Simulation summary

TiFeAl<sub>5</sub> (space group P4/mmm, no. 123) by DFT (r2SCAN) -> slope of ln(magnetic moment) vs. ln(volume) 3.07, modulus of hydrostatic compression 111 GPa